First-principles data

When the (110) surface of CoFe [Pm-3m] (4.0 Å film) is calculated with EAM (force field), the surface energy per unit area is 1.75 J m⁻².
We ran DFT (PBEsol) on Na_Ba in monoclinic BaCoSO [P2₁/m] (on 1 of 8 sublattice sites) (remark: doubtful) and found that its net spin magnetisation per cell is 0.394 μ_B and its largest local spin magnetic moment μ_spin is 1.772 μ_B.
We ran r2SCAN+rVV10 shifted to the HSE06 gap on monoclinic Rb₃KCu₂P₂ [Pm] and found that its principal refractive index at 589 nm (35° from a) is 2.43, its 589 nm refractive index for polarization 52° off the c-axis is 2.83 and its b-axis refractive index at 589 nm is 3.08.
When PdIn2 [I4/mcm] is calculated with r2SCAN meta-GGA, the L* is 82, the color coordinate a* is 7, the b* value is -2 and the CIELAB chroma C* is 7.
We ran vdW-DF-cx on tetragonal LaScP [I4/mmm] and found that its average DOS within approximately ±0.2 eV of the Fermi level is 1.334 states/eV per atom.
When hexagonal SrGaGe [P6₃/mmc] is calculated with r2SCAN meta-GGA, the ΔEf is -0.64 eV/atom.
We ran r2SCAN+rVV10 on monoclinic K₃La₂ThS₆ [C2/m] and found that its total DOS at the Fermi energy calculated with SOC is 0.39 per eV per atom.
We ran r2SCAN+U on triclinic Li₃Sc₂VO₆ [P-1] and found that its scandium 3d occupation number per atom is 1.3, its occupied Sc 3d band centre relative to the VBM is -4.32 eV, its vanadium 3d occupation number per atom is 3.2, its occupied V 3d band centre relative to the VBM is -2.29 eV, its oxygen 2p occupation number per atom is 5.1 and its occupied O 2p band centre relative to the VBM is -3.84 eV.
When Be_Si in tetragonal Ta₂Si (ditantalum silicide) [I4/mcm] (on 1 of 8 sublattice sites) is calculated with r2SCAN meta-GGA, the a-axis lattice constant is 6.155 Å, the cell length c is 5.022 Å, the average distance from the impurity site to the 10 nearest atoms is 2.562 Å and the atomic volume change ΔΩ/Ω0 is -0.961 %.
Experiment gives AgSbF6 (KSbF6 type, cubic, Ia-3) a density of 4.75 g/cm³ (pycnometry). We ran r2SCAN meta-GGA on AgSbF6 [P-31c] and found that its convex hull distance ΔE_hull is 0.0 meV atom⁻¹, its cohesive energy (E_coh) is 3.56 eV/atom, its density ρ is 4.48 g/cc and its DFT+SOC formation energy is -2.214 eV/atom.
When orthorhombic In₂Ga₄AlP₇ [Imm2] (-2% uniaxial deformation along [100]) is calculated with r2SCAN meta-GGA, the longest center-to-vertex distance in the Ga coordination polyhedron is 2.383 Å and the mean transverse strain ε_trans is 0.467 %.
We ran r2SCANh on orthorhombic Zn₂HfSnW₂O₁₂ [Pnc2] and found that its calculated VBM–CBM gap is 4.57 eV.
We ran r2SCAN meta-GGA on hexagonal Ac(OH)₃ [P6₃/m] and found that its B0 is 54 GPa.
When Cu hopping between interstitial positions in orthorhombic Cu₂ZnSiS₄ (copper zinc silicon sulfide) [Pmn2₁] (ion charge: 1, path: the easiest) is calculated with r2SCAN on a learned potential's paths, the diffusion barrier is 0.14 eV.
When monoclinic In₂Ga₂P₃Sb [Cm] ((010) in-plane biaxial strain of +3%) is calculated with r2SCAN meta-GGA, the E(ε) − E(0) is 17.94 meV atom⁻¹ and the ⟨σ∥⟩ (tension positive) is 3.724 GPa.
We ran r2SCAN+rVV10 on the (102) surface of CuHg2AlSe4 [I-4] and found that its surface energy per unit area is 0.47 J m⁻².
We ran r2SCAN+U on orthorhombic CuMnTeO₅F [Pna2₁] and found that its ΔEf is -1.48 eV/atom.
When the (001) surface of monoclinic CaGe(PO₄)₂ [C2/m] (outermost layer half a plane of Ca, subsurface O, from the bulk band edges) is calculated with HSE06 hybrid DFT, the surface electron affinity χ is -0.22 eV.
We ran r2SCAN with HSE06 band edges on Va_As in trigonal CaAs₂O₆ [P-31m] and found that its emission FWHM at 300 K for electron capture in charge state 0 is 0.90 eV.
We ran r2SCAN+rVV10 with HSE06 band edges on Ge on Sc's site in Sc2GeSe4 [Fd-3m] (in the growth that favours it most) and found that its energy of formation for net charge -1 with the electron chemical potential at the VBM is 0.41 eV.
We ran HSE06 hybrid DFT on orthorhombic Cd₄Zn₄Se₇Te [Pmm2] and found that its calculated VBM–CBM gap is 1.66 eV.
We ran r2SCAN+D3(BJ) on monoclinic S (sulfur) [P2₁/c] ((100) in-plane biaxial strain of -3.6%) and found that its E(ε) − E(0) is 4.419 meV atom⁻¹ and its ⟨σ∥⟩ (tension positive) is -0.785 GPa.
When rhombohedral Sc₃Zr₅N₈ [R-3m] is calculated with r2SCAN meta-GGA, the volume-normalised absorption cross-section of a small spherical particle in water over 400–700 nm is 50 μm²/μm³ and the volume-normalised absorption cross-section of a small spherical particle in water over 700–1350 nm is 1.8 μm²/μm³.
We ran DFT (PBEsol) on trigonal Sr₃Fe₂PbO₉ [P-3m1] (remark: doubtful: it relaxed to a cell whose proportions differ from the given one's by over 8%) and found that its lowest zone-center optical phonon frequency (negative if imaginary) is -66.68 1/cm.
We ran B3LYP on a neutral N vacancy (site 3 of 3) in Mg2MnGaN4 [Pmn21] (32-atom cell) and found that its calculated maximum gap around the Fermi energy is 1.706 eV, its calculated gap between the highest occupied and lowest unoccupied levels is 1.706 eV, its net spin magnetisation per cell is 9 μ_B and its largest local spin magnetic moment μ_spin is 2.408 μ_B.
We ran r2SCAN meta-GGA on tetragonal PbSn₃O₈ [P-42₁m] (remark: no self-trapped carrier was found) and found that its electron self-trapping energy is 0.00 eV.
When the Va_O–Si_In complex in bixbyite indium oxide is calculated with HSE06 hybrid DFT (remark: shallow levels aren't counted), the equilibrium charge state over the whole gap is 3 e.
We ran r2SCAN meta-GGA on monoclinic Sr₆Au₃N [P2₁/c] and found that its (ρλ)_max (worst transport axis) is 84.0 ×10⁻¹⁶ Ω m².
We ran r2SCAN meta-GGA on orthorhombic La₄SiO₈ [Pnma] (remark: without LO-TO splitting) and found that its ω_max(Γ) is 903 1/cm.
Experimentally, GaN (F-43m) has a band gap of 3.3 eV (cubic). We ran HSE06+D3 on zinc-blende GaN [F-43m] and found that its calculated VBM–CBM gap is 3.17 eV.
We ran r2SCAN+rVV10 on the (011) surface of monoclinic Ba₂GeTe₂S₂ [P2₁/m] and found that its surface energy per unit area is 0.41 J m⁻².
We ran PET-OMat-S (machine-learned potential) on orthorhombic SrCaNi₂Sn₂Ge₄ [Amm2] (superlattice, 1/1 stacking) and found that its Hill shear modulus is 26.37 GPa, its VRH Young's modulus is 70.15 GPa, its ν_VRH is 0.330, its speed of sound (longitudinal, polycrystalline) is 4.123 km/s, its polycrystalline transverse sound velocity is 2.076 km/s and its θD from elastic constants is 251.3 K.